Simulation summary

Calculations on tetragonal Cs2ScI5 (space group P4/mmm) with MS-PBEl (remark: doubtful) yield a directionally averaged hole effective mass (harmonic mean) of 1.240 mₑ.

With GLLB-SC, we obtain for SbS2 (space group C2/m) a directionally averaged hole effective mass (harmonic mean) of 0.382 mₑ.